First-principles data

Within PBEsol+DMFT, Co3Ir3W2 (space group No. 187) is found to have a coefficient of the T-linear term in the electronic heat capacity of 25.272 mJ/(mol K²).